Computed values

formula, symmetry, theory, result
MnLiNaTe2, No. 156, r2SCAN+rVV10, Mn-projected spin moment magnitude from a calculation with spin-orbit coupling 4.34 μ_B
Np2RbBr7, No. 65, r2SCAN+rVV10, Np-projected spin moment magnitude from a calculation with spin-orbit coupling 3.62 μ_B; total spin magnetic moment with spin-orbit coupling 7.76 μB per formula unit
SnCo2Fe4Si, No. 115, r²SCAN, Co-projected spin moment magnitude from a calculation with spin-orbit coupling 1.37 μ_B; total spin magnetic moment with spin-orbit coupling 12.00 μB per formula unit
Pt2NiLiO6, No. 12, r2SCAN+U, Ni-projected spin moment magnitude from a calculation with spin-orbit coupling 1.14 μ_B